Calculated properties

## Be2Ge2MgNb2 (space group Immm)
GGA-PBEsol results
total spin moment: 0.00 μB per formula unit

## LiSn (space group I41/a)
r²SCAN results
total spin moment: 0.00 μB per formula unit

## Cl3NaV (space group Cmcm)
r2SCAN+U results
total spin moment: 0.00 μB per formula unit

## MgWSiN4 (space group R3)
r²SCAN results
total spin moment: 0.00 μB per formula unit